{"formula": "Sc3BiS6", "sg": "P21/m, #11", "case": "p-type transport", "xc": "r²SCAN + spin-orbit coupling", "(S²σ/τ)_max at T = 300 K [×10¹⁰ W/(m K² s)]": 5.5, "(S²σ/τ)_max at T = 600 K [×10¹⁰ W/(m K² s)]": 12, "(S²σ/τ)_max at T = 900 K [×10¹⁰ W/(m K² s)]": 18}
{"formula": "RhTaSi", "sg": "Pnma, #62", "xc": "DFT (PBEsol)", "remark": "doubtful: the average over energy may be far from the value at the Fermi level itself, and can even change the other way", "electronic DOS in a window of about ±0.4 eV centered on the Fermi energy [states/eV per atom]": 0.341}
{"formula": "Ca3Lu2Ta2Mo3O20", "sg": "C2/c", "xc": "r²SCAN with the gap of HSE06, with independent particles", "largest principal static electronic refractive index n(0)": 2.07, "Wemple–DiDomenico oscillator energy [eV]": 9.2}
{"formula": "Sr3NaSbO6", "sg": "R-3c, #167", "xc": "r2SCAN meta-GGA", "bulk modulus K [GPa]": 99}
{"formula": "C_Si at the C54-TiSi2(010)/Si(001) interface", "case": "0.67×10¹⁴ atoms/cm²", "xc": "r2SCAN meta-GGA", "remark": "another sort of site lies lower; the contact is strongly strained; an idealized interface; this method failed its lab check", "ΔE_seg (bulk Si → interface) [eV]": -0.99, "segregation energy from bulk C54-TiSi2 [eV]": -2.81}
{"formula": "LiV2O7P", "sg": "P21, #4", "xc": "r²SCAN+U", "distance to the convex hull [meV atom⁻¹]": 65, "density [g/cm3]": 3.58}
{"formula": "RuSrGe3", "sg": "P63/mmc, #194", "xc": "DFT (PBEsol)", "remark": "doubtful", "electronic DOS in a window of about ±0.2 eV centered on the Fermi energy [states/eV per atom]": 0.359}
{"formula": "LiBS2O8", "sg": "Pc, #7", "xc": "r2SCAN meta-GGA", "mh* along [10−1] [m_e]": 48}
{"formula": "C12H2F8N2", "sg": "P21/c, #14", "xc": "r²SCAN+rVV10", "principal component of the electric field gradient at the hydrogen site [×10²¹ V/m²]": 2.87, "EFG asymmetry parameter η at the H site": 0.06, "H quadrupolar coupling constant CQ (absolute value) [MHz]": 0.198, "H NQR frequency ν_NQR (highest line) [MHz]": 0.152, "principal component of the electric field gradient at the nitrogen site [×10²¹ V/m²]": -11.2, "EFG asymmetry parameter η at the N site": 0.19}
{"formula": "C8H6FKO3", "sg": "P21/c, #14", "xc": "r²SCAN+rVV10", "principal component of the electric field gradient at the potassium site [×10²¹ V/m²]": 1.22, "EFG asymmetry parameter η at the K site": 0.49, "K quadrupolar coupling constant CQ (absolute value) [MHz]": 1.78, "K NQR frequency ν_NQR (highest line) [MHz]": 0.925, "principal component of the electric field gradient at the fluorine site [×10²¹ V/m²]": 27.7, "EFG asymmetry parameter η at the F site": 0.17}
{"formula": "MnSiB2O6", "sg": "R-3, #148", "case": "T/K = 300", "xc": "r²SCAN+U", "median mean free path of heat-carrying phonons [nm]": 33, "median group speed of heat-conducting phonon modes [km s⁻¹]": 4.7, "median lifetime of heat-carrying phonons [ps]": 6.8}
{"formula": "melt-quenched amorphous HfSiOx (Hf:Si = 70:30)", "xc": "r²SCAN+rVV10", "remark": "a learned potential made the glass", "Cahill–Pohl κ_min at 300 K [W/(m K)]": 0.92, "high-temperature amorphous limit of thermal conductivity (Cahill–Pohl) [W/(m K)]": 1.0, "P-wave velocity VP [km s⁻¹]": 4.78, "vT [km s⁻¹]": 2.59}
{"formula": "W4TiHfN2", "sg": "P4mm, #99", "case": "1/1 superlattice", "xc": "HSE06 hybrid DFT", "calculated energy band gap [eV]": 0.0}
{"formula": "FeSbTe", "sg": "P21/c, #14", "xc": "r2SCAN meta-GGA", "d ln μ/d ln V of the magnetic moment μ": 4.29, "modulus of hydrostatic compression [GPa]": 66.5}
{"formula": "UInCaCl6", "sg": "P-31c, #163", "xc": "r²SCAN+U", "magnitude of ms(U) with SOC [Bohr magnetons]": 2.61, "total spin moment (SOC included) [μB per formula unit]": 2.90}
{"formula": "AuAsO4", "sg": "Cc, #9", "xc": "r²SCAN+rVV10", "principal component of the electric field gradient at the arsenic site [×10²¹ V/m²]": 7.38, "EFG asymmetry parameter η at the As site": 0.59, "As quadrupolar coupling constant CQ (absolute value) [MHz]": 55.5, "As NQR frequency ν_NQR (highest line) [MHz]": 29.3}
{"formula": "Ti2ZrB6", "sg": "R-3m, #166", "case": "in the unit cell of Ti2GaB6", "xc": "DFT (PBEsol)", "electronic DOS in a window of about ±0.2 eV centered on the Fermi energy [states/eV per atom]": 0.130}
{"formula": "germanium(IV) sulfate", "sg": "C2/c, #15", "case": "conduction-band electrons", "xc": "HSE06 + spin-orbit coupling", "600 K Seebeck coefficient when doped to 1e+18 carriers per cubic centimeter [uV/K]": -607, "600 K Seebeck coefficient when doped to 1e+19 carriers per cubic centimeter [uV/K]": -409, "600 K Seebeck coefficient when doped to 1e+20 carriers per cubic centimeter [uV/K]": -222, "600 K Seebeck coefficient when doped to 1e+21 carriers per cubic centimeter [uV/K]": -88}
{"formula": "Ti5Co4Pt", "sg": "P4/mmm", "xc": "TM", "electronic DOS in a window of about ±0.2 eV centered on the Fermi energy [states/eV per atom]": 0.924, "spin polarisation near the Fermi level [%]": 39.62, "maximum atom-resolved spin moment [Bohr magnetons]": 1.127}
{"formula": "(100)-oriented NbFr2SeBr5 surface", "sg": "I4mm, #107", "case": "15.1 Å thin film", "xc": "DFT (PBEsol)", "surface energy per unit area [J/m2]": 0.1}
{"formula": "CuMnLaGe2", "sg": "I-4m2, #119", "xc": "r2SCAN meta-GGA", "bulk modulus K [GPa]": 91}
{"formula": "V8Bi7SrO32", "sg": "P1, #1", "case": "spin-unpolarized", "xc": "r2SCAN meta-GGA", "density [g/cm3]": 6.38, "crystal binding energy relative to isolated atoms [eV per atom]": 5.21}
{"formula": "Cs2SiS3", "sg": "C2/m", "xc": "r²SCAN+rVV10", "electron effective mass m* [m_e]": 1.50}
{"formula": "BiAu5Ag6", "sg": "Cmmm, #65", "xc": "r2SCAN meta-GGA", "unscreened Drude ħω_p [eV]": 5.71, "smallest eigenvalue of the unscreened plasma frequency tensor [eV]": 5.04, "plasmonic quality factor −ε1/ε2 at 633 nm": 1.7, "solar absorptivity of the opaque material [%]": 21, "light transmittance τv of a 10 nm layer [%]": 34, "hyperbolic spectral bandwidth Δ(ħω) [eV]": 0.00}
{"formula": "GaMnSrP", "sg": "P4/nmm, #129", "xc": "r²SCAN+rVV10", "mean Bader effective charge QB of Sr [e]": 1.37, "mean Bader effective charge QB of Mn [e]": 0.74, "mean Bader effective charge QB of Ga [e]": -0.52, "mean Bader effective charge QB of P [e]": -1.58}
{"formula": "CaSiP2", "sg": "P41212, #92", "xc": "r2SCAN meta-GGA", "Si–P nearest-neighbor distance [Å]": 2.23, "Ca–P nearest-neighbor distance [Å]": 2.91}
{"formula": "C14H12BF2NO2", "sg": "Cc, #9", "xc": "r²SCAN+rVV10", "N quadrupolar coupling constant CQ (absolute value) [MHz]": 1.60, "N NQR frequency ν_NQR (highest line) [MHz]": 1.46}
{"formula": "Rb3BiPu2Te6", "sg": "C2/m", "xc": "r²SCAN+rVV10", "Bi–Te nearest-neighbor distance [Å]": 3.16, "Pu–Te nearest-neighbor distance [Å]": 3.16, "Rb–Te nearest-neighbor distance [Å]": 3.63}
{"formula": "SnAgTm", "sg": "P63mc, #186", "xc": "r2SCAN meta-GGA", "imaginary part of the interband dielectric function at 0.5 eV": 4.8, "imaginary part of the interband dielectric function at 0.75 eV": 3.6, "imaginary part of the interband dielectric function at 1 eV": 20, "imaginary part of the interband dielectric function at 1.25 eV": 15, "imaginary part of the interband dielectric function at 1.5 eV": 13, "imaginary part of the interband dielectric function at 2 eV": 34}
{"formula": "K4HgAs2", "sg": "R-3m", "case": "(10-14) surface, ending in K over As", "xc": "r²SCAN+rVV10", "surface energy per unit area [J/m2]": 0.3}
{"formula": "InPdMgY", "sg": "F-43m, #216", "xc": "r2SCAN meta-GGA", "unscreened Drude ħω_p [eV]": 5.35, "lowest plasmon energy [eV]": 11.74, "plasmonic quality factor −ε1/ε2 at 633 nm": 0.62, "solar absorptivity of the opaque material [%]": 40, "light transmittance τv of a 10 nm layer [%]": 52, "⟨ε2^inter⟩ (800–2500 nm)": 29}
{"formula": "CdC2O2N2H6I2", "sg": "P-1, #2", "xc": "r²SCAN+rVV10", "G-modulus [GPa]": 5.4, "E [GPa]": 14.6, "lateral contraction ratio ν": 0.35, "density [g/cm3]": 3.37, "modulus of hydrostatic compression [GPa]": 14.4, "elastic anisotropy (universal index)": 15}